Simulation summary

SevenNet-0 (machine-learned potential) gives CaCoNiSi2 (space group I-4) a VRH shear modulus G of 42.58 GPa, a Young's modulus (Voigt–Reuss–Hill average) of 113.0 GPa, a maximum zone-centre vibrational frequency of the computational cell of 355.9 cm⁻¹, a ΔE relative to the I-4m2 configuration of -3.540 meV atom⁻¹, a Poisson's ratio ν_H in the Hill approximation of 0.327 and a polycrystalline longitudinal elastic wave velocity v_l of 5.948 km/s. GGA-PBEsol gives BeMnO2 (space group I-42d) (remark: not the ground state) a VRH shear modulus G of 63.02 GPa, a Young's modulus (Voigt–Reuss–Hill average) of 167.8 GPa, an elastic modulus C11 of 253.6 GPa, an elastic modulus C12 of 137.9 GPa, an elastic modulus C13 of 141.9 GPa and an elastic modulus C33 of 174.1 GPa. EAM (force field) gives Fe7Pd (space group Pmmm) a VRH shear modulus G of 75.38 GPa, a Young's modulus (Voigt–Reuss–Hill average) of 197.6 GPa, a Poisson's ratio ν_H in the Hill approximation of 0.311, a polycrystalline longitudinal elastic wave velocity v_l of 5.657 km/s, a speed of sound (shear waves, polycrystal) of 2.965 km/s and a Debye temperature derived from elastic moduli of 430.8 K. HSE06 hybrid DFT predicts that RePt3 (space group P63/mmc) has a VRH shear modulus G of 117.2 GPa, a Young's modulus (Voigt–Reuss–Hill average) of 312.7 GPa, an elastic modulus C11 of 482.5 GPa, an elastic modulus C12 of 245.5 GPa, an elastic modulus C13 of 204.2 GPa and an elastic modulus C33 of 567.8 GPa. MACE-MPA-0 (machine-learned potential) predicts that Hf2Cu2Ga (space group P4/mbm) has a VRH shear modulus G of 42.32 GPa, a Young's modulus (Voigt–Reuss–Hill average) of 113.0 GPa, an elastic modulus C11 of 171.9 GPa, an elastic modulus C12 of 67.37 GPa, an elastic modulus C13 of 101.9 GPa and an elastic modulus C33 of 142.2 GPa. HSE06 hybrid DFT gives TaCu2Al (space group P4/mmm) a VRH shear modulus G of 76.14 GPa, a Young's modulus (Voigt–Reuss–Hill average) of 196.1 GPa, an elastic modulus C11 of 248.4 GPa, an elastic modulus C12 of 104.8 GPa, an elastic modulus C13 of 127.5 GPa and an elastic modulus C33 of 180.4 GPa. SG4 gives CsY2TlTe4 (space group P-6m2) a VRH shear modulus G of 18.09 GPa, a Young's modulus (Voigt–Reuss–Hill average) of 45.61 GPa, an elastic modulus C11 of 49.84 GPa, an elastic modulus C12 of 19.73 GPa and an elastic modulus C13 of 22.04 GPa. PET-OMat-S (machine-learned potential) predicts that Ta2WV2C5 (space group P3m1) has a VRH shear modulus G of 152.1 GPa, a Young's modulus (Voigt–Reuss–Hill average) of 391.3 GPa, an elastic modulus C11 of 520.5 GPa, an elastic modulus C12 of 173.9 GPa, an elastic modulus C13 of 168.3 GPa and an elastic modulus C33 of 702.9 GPa. r2SCAN meta-GGA gives CsK2I2Br (space group Cmmm) a VRH shear modulus G of 5.38 GPa, a Young's modulus (Voigt–Reuss–Hill average) of 13.95 GPa, a mixing energy relative to CsK2Br3 and CsK2I3 in the I4/mmm structure of 20.63 meV atom⁻¹, a Poisson's ratio ν_H in the Hill approximation of 0.296, a polycrystalline longitudinal elastic wave velocity v_l of 2.429 km/s and a speed of sound (shear waves, polycrystal) of 1.307 km/s. SevenNet-0 (machine-learned potential) predicts that CsSiO6I (space group P312) has a VRH shear modulus G of 26.04 GPa, a Young's modulus (Voigt–Reuss–Hill average) of 67.21 GPa, an elastic modulus C11 of 179.6 GPa, an elastic modulus C12 of 74.15 GPa, an elastic modulus C13 of 14.88 GPa and an elastic modulus C33 of 45.43 GPa. PET-OMAD-S (machine-learned potential) predicts that CGe12Si3 (space group P3m1) has a VRH shear modulus G of 43.19 GPa, a Young's modulus (Voigt–Reuss–Hill average) of 108.6 GPa, an elastic modulus C11 of 131.6 GPa, an elastic modulus C12 of 48.78 GPa, an elastic modulus C13 of 37.30 GPa and an elastic modulus C33 of 160.0 GPa. PET-OMAD-S (machine-learned potential) predicts that IrPt2 (space group P-3m1) has a VRH shear modulus G of 111.2 GPa, a Young's modulus (Voigt–Reuss–Hill average) of 295.9 GPa, an elastic modulus C11 of 448.3 GPa, an elastic modulus C12 of 226.0 GPa, an elastic modulus C13 of 200.6 GPa and an elastic modulus C33 of 477.6 GPa. PET-OMat-S (machine-learned potential) predicts that CrWFe10 (space group Cm) has a VRH shear modulus G of 94.89 GPa, a Young's modulus (Voigt–Reuss–Hill average) of 229.7 GPa, a Poisson's ratio ν_H in the Hill approximation of 0.210, a polycrystalline longitudinal elastic wave velocity v_l of 5.084 km/s, a speed of sound (shear waves, polycrystal) of 3.080 km/s and a Debye temperature derived from elastic moduli of 455.8 K. PET-OMat-S (machine-learned potential) predicts that V2Mn3Al (space group P4/mmm) has a VRH shear modulus G of 97.09 GPa, a Young's modulus (Voigt–Reuss–Hill average) of 238.3 GPa, an elastic modulus C11 of 288.4 GPa, an elastic modulus C12 of 64.80 GPa, an elastic modulus C13 of 75.69 GPa and an elastic modulus C33 of 301.2 GPa. MACE-MPA-0 (machine-learned potential) predicts that CuScOTe (space group P4/nmm) has a VRH shear modulus G of 27.17 GPa, a Young's modulus (Voigt–Reuss–Hill average) of 72.28 GPa, an elastic modulus C11 of 139.7 GPa, an elastic modulus C12 of 49.54 GPa, an elastic modulus C13 of 46.98 GPa and an elastic modulus C33 of 87.72 GPa. PET-MAD-S 1.6 (machine-learned potential) gives Ag3Pt (space group I4/mmm) a VRH shear modulus G of 33.77 GPa, a Young's modulus (Voigt–Reuss–Hill average) of 92.15 GPa, an elastic modulus C11 of 143.2 GPa, an elastic modulus C12 of 94.75 GPa, an elastic modulus C13 of 102.2 GPa and an elastic modulus C33 of 133.9 GPa. r2SCAN meta-GGA predicts that Mg2Hg2STe3 (space group P3m1) has a VRH shear modulus G of 12.42 GPa, a Young's modulus (Voigt–Reuss–Hill average) of 33.87 GPa, an elastic modulus C11 of 57.66 GPa, an elastic modulus C12 of 35.63 GPa, an elastic modulus C13 of 28.39 GPa and an elastic modulus C33 of 71.83 GPa. r2SCAN meta-GGA predicts that CaY2O4 (space group Fd-3m) has a VRH shear modulus G of 49.20 GPa, a Young's modulus (Voigt–Reuss–Hill average) of 129.9 GPa, an elastic modulus C11 of 166.6 GPa, an elastic modulus C12 of 97.84 GPa, an elastic modulus C44 of 62.58 GPa and a Poisson's ratio ν_H in the Hill approximation of 0.321. PET-MAD-S 1.6+D3(BJ) (machine-learned potential) gives LiYBr4 (space group C2/m) a VRH shear modulus G of 8.49 GPa, a Young's modulus (Voigt–Reuss–Hill average) of 21.22 GPa and a Poisson's ratio ν_H in the Hill approximation of 0.249. MACE-MPA-0 (machine-learned potential) gives SrHg4Ge3 (space group P4/mmm) a VRH shear modulus G of 6.06 GPa, a Young's modulus (Voigt–Reuss–Hill average) of 17.29 GPa, an elastic modulus C11 of 45.06 GPa, an elastic modulus C12 of 34.75 GPa, an elastic modulus C13 of 35.90 GPa and an elastic modulus C33 of 43.90 GPa. MACE-MPA-0 (machine-learned potential) gives Cu4CrTe3Se (space group Cm) a VRH shear modulus G of 21.87 GPa, a Young's modulus (Voigt–Reuss–Hill average) of 57.14 GPa, a Poisson's ratio ν_H in the Hill approximation of 0.306, a polycrystalline longitudinal elastic wave velocity v_l of 3.564 km/s, a speed of sound (shear waves, polycrystal) of 1.884 km/s and a Debye temperature derived from elastic moduli of 220.5 K. GGA-PBEsol gives CdZnAl4O8 (space group R3m) a VRH shear modulus G of 71.73 GPa, a Young's modulus (Voigt–Reuss–Hill average) of 191.0 GPa, an elastic modulus C11 of 303.7 GPa, an elastic modulus C12 of 125.2 GPa, an elastic modulus C13 of 128.0 GPa and an elastic modulus C33 of 330.9 GPa. MACE-MPA-0 (machine-learned potential) gives HfZr3O8 (space group P1) a VRH shear modulus G of 80.75 GPa, a Young's modulus (Voigt–Reuss–Hill average) of 212.4 GPa, a maximum zone-centre vibrational frequency of the computational cell of 692.8 cm⁻¹, a mixing energy relative to HfO2 and ZrO2 in the P21/c structure of 1.078 meV atom⁻¹, a Poisson's ratio ν_H in the Hill approximation of 0.315 and a polycrystalline longitudinal elastic wave velocity v_l of 6.735 km/s. PET-OMat-S (machine-learned potential) gives MgHg2Be2S5 (space group I-4m2) a VRH shear modulus G of 25.79 GPa, a Young's modulus (Voigt–Reuss–Hill average) of 68.25 GPa, an elastic modulus C11 of 102.5 GPa, an elastic modulus C12 of 31.44 GPa, an elastic modulus C13 of 53.85 GPa and an elastic modulus C33 of 100.0 GPa.